{"compound": "rhombohedral aluminum trifluoride (AlF3)", "method": "PBEsol", "entropy at 298.15 K [J/(mol K)]": 68.56, "expt.": "standard entropy 66.52 J/(mol K) (α, 298 K)"}